DFT results

According to r2SCAN+rVV10, Al(001) on YF3(010) (β-YF3 structure) has an equilibrium interfacial distance d0 of 2.18 Å.
According to r2SCAN+rVV10, Cr(110) on LaInO3(100) (orthorhombic perovskite structure) has an equilibrium interfacial distance d0 of 1.21 Å.